{"compound": "YScInN3", "space_group": "Imm2", "method": "MACE-MPA-0 (machine-learned potential)", "cell volume V [Å³]": 156.9, "number of formula units Z": 2}